Compound  Symmetry  Method  Remark  Highest zone-center phonon [cm⁻¹]
ordered NaGa0.5Al0.5SiO4  #4  r2SCAN  without LO-TO splitting  1086
Pb3Se2Te  #164  PBEsol  without LO-TO splitting  142
B2SiTa  #166  PET-MAD-S 1.6 (machine-learned potential)  without LO-TO splitting  576
ordered CaHf0.5Zr0.5N2  #166  r2SCAN  without LO-TO splitting  642